DFT results

compound & space group & functional & result \\
\hline
Nb$_2$RuAg & P4/mmm & vdW-DF2 & unit cell volume 73.60 Å³; number of atoms in the cell 4 \\
AlSi$_3$C$_3$N & Pm & PET-OMat-S (machine-learned potential) & unit cell volume (8 atoms) 84.48 Å³; volume per atom 10.56 Å³ \\
ordered Si$_{0.75}$Ge$_{0.25}$O$_2$ & P1 & PBEsol & unit cell volume 194.9 Å³; number of atoms in the cell 12; volume per atom 16.25 Å³ \\
ordered Ti$_{0.8}$Zr$_{0.2}$S$_2$ & P-3m1 & rev-vdW-DF2 & unit cell volume 291.2 Å³; number of atoms in the cell 15 \\
TiVMoN$_3$ & P-62c & r2SCAN & unit cell volume 112.0 Å³; number of atoms in the cell 12 \\
SnGe & Pmna & HSE06 & unit cell volume 229.3 Å³; number of formula units Z 4 \\
Hf$_4$Si$_2$CP & P-3m1 & SevenNet-0 (machine-learned potential) & unit cell volume 136.3 Å³; number of atoms in the cell 8 \\
rock-salt SrO & - & r2SCAN & unit cell volume 138.2 Å³; number of formula units Z 4 \\